## Cu$_{3}$Co$_{4}$ (space group P3m1)
DFT (PBEsol) results
unit-cell volume (14 atoms): 150.9 Å³

## KSb (space group P2$_{1}$/c)
hybrid DFT (HSE06) results
volume of the conventional unit cell: 621.3 Å³
number of formula units Z: 8

## BGaP2 (space group P-4m2)
PET-OMat-S (machine-learned potential) results
conventional cell volume (4 atoms): 63.67 Å³

## TiZrBa$_{2}$O$_{6}$ (space group Amm2)
DFT (PBE) results
volume of the conventional unit cell: 287.4 Å³
number of atoms in the cell: 20

## Zn$_{2}$Pt$_{2}$IrNiTa$_{2}$ (space group C222)
hybrid DFT (HSE06) results
unit cell volume (Z = 2): 234.2 Å³

## Al$_{3}$GaP$_{4}$ (space group Pmm2)
DFT (r2SCAN) results
unit cell volume: 158.2 Å³
number of atoms in the cell: 8
volume per atom: 19.78 Å³

## WRu$_{2}$VN$_{4}$ (space group P3m1)
DFT (PBEsol) results
unit cell volume: 75.87 Å³
number of atoms in the cell: 8
volume per atom: 9.484 Å³

## ScAlN2 (space group Pmm2)
DFT (r2SCAN) results
unit cell volume: 119.4 Å³
number of formula units Z: 3
volume per atom: 9.952 Å³

## ceria (CeO2) (space group Fm-3m)
SCAN results
unit cell volume: 160.5 Å³
number of formula units Z: 4

## Ge$_{3}$Cl$_{2}$Br$_{4}$ (space group P$\bar{3}$m1)
rev-vdW-DF2 results
volume of the unit cell (9 atoms): 253.8 Å³

## BeBa$_{2}$N$_{2}$ (space group I4/mmm)
PET-OMat-S (machine-learned potential) results
cell volume (10 atoms): 210.3 Å³

## Bi$_{4}$Ge$_{3}$O$_{12}$ (space group I$\bar{4}$3d)
RPBE results
cell volume: 1298 Å³
number of formula units Z: 4
volume per atom: 17.08 Å³

## Bi$_{2}$Ca$_{2}$Sr$_{2}$S (space group I4/mmm)
AM05 results
cell volume V: 466.7 Å³
number of atoms in the cell: 14

## AlGa$_{2}$P$_{3}$ (space group C222$_{1}$)
PET-OMat-S (machine-learned potential) results
unit cell volume: 501.0 Å³
number of atoms in the cell: 24

## Ni$_{3}$GeO$_{5}$ (space group C2/m)
r2SCAN+U results
unit cell volume: 357.1 Å³
number of atoms in the cell: 36

## MoCu2 (space group R-3m)
BEEF-vdW results
unit cell volume (hexagonal axes, 9 atoms): 124.4 Å³
volume per atom: 13.82 Å³

## ZnCd$_{4}$Se$_{3}$STe (space group C2)
DFT (PBEsol) results
conventional cell volume: 546.7 Å³
number of formula units Z: 2

## MnCo2Pd (space group P4mm)
DFT (PBE) results
conventional cell volume: 51.50 Å³
number of formula units Z: 1

## Ni$_{2}$SO$_{6}$ (space group P4$_{2}$/mnm)
PBE+U results
unit cell volume: 169.7 Å³
number of atoms in the cell: 18
volume per atom: 9.430 Å³

## Au3Sn2Ge2 (space group C2/m)
DFT (r2SCAN) results
volume of the conventional unit cell (14 atoms): 305.9 Å³

## Sc$_{8}$Te$_{3}$S (space group I4mm)
PET-MAD-S 1.6 (machine-learned potential) results
conventional cell volume: 597.2 Å³
number of formula units Z: 2

## K2Zn2W3O12 (space group P1)
DFT (r2SCAN) results
cell volume: 304.4 Å³
number of atoms in the cell: 19

## Sn$_{4}$La$_{10}$O$_{3}$ (space group I4/mmm)
DFT (r2SCAN) results
unit cell volume: 934.3 Å³
number of formula units Z: 2

## MgSiO$_{3}$ (space group Pbcn)
PET-OMAD-S+D3(BJ) (machine-learned potential) results
unit cell volume: 424.0 Å³
number of atoms in the cell: 40

## zinc-blende ZnS (space group F-43m)
DFT (PBE) results
unit-cell volume: 164.4 Å³
number of formula units Z: 4

## NbPSe (space group Immm)
optB86b-vdW results
unit cell volume (12 atoms): 211.1 Å³

## InPd$_{2}$Dy (space group Fm$\bar{3}$m)
DFT (PBEsol) results
unit cell volume (Z = 4): 300.0 Å³
volume per atom: 18.75 Å³

## SrBa$_{2}$S$_{3}$ (space group Immm)
SOGGA11 results
unit-cell volume: 385.7 Å³
number of atoms in the cell: 12
volume per atom: 32.14 Å³

## UAsP (space group P4/nmm)
DFT (r2SCAN) results
unit cell volume (6 atoms): 122.7 Å³

## Zn$_{3}$MgO$_{4}$ (space group Pmn2$_{1}$)
r2SCAN+rVV10 results
conventional cell volume: 187.8 Å³
number of formula units Z: 2
volume per atom: 11.74 Å³

## TaEuS$_{4}$ (space group C2/c)
SevenNet-0 (machine-learned potential) results
unit-cell volume (Z = 4): 560.8 Å³

## Ca$_{2}$MgNBi (space group P4/mmm)
DFT (PBEsol) results
unit cell volume: 104.1 Å³
number of formula units Z: 1